First-principles data

- Ga₂Al₂GeO₈ (C2/m, no. 12), 300 K: r²SCAN lattice thermal conductivity (a) 9.9 W/(m K), lattice thermal conductivity (b) 25 W/(m K), lattice thermal conductivity (c) 14 W/(m K)
- silver mercury iodide (P4̄2m, no. 111): r²SCAN and r²SCAN+rVV10 electronic permittivity 5.20, ionic permittivity 3.76, refractive index 2.28, birefringence 0.026, reflectance below the gap 0.152, electronic polarisability 35.7 Å³ per formula unit
- Hf₂FePd (P4/mmm, no. 123): r²SCAN sizes of spin moments (with spin-orbit coupling, Hf) 0.23 μB, sizes of spin moments (with spin-orbit coupling, Fe) 1.73 μB
- Co₃IrO₆ (R3, no. 146): r²SCAN bulk modulus 273 GPa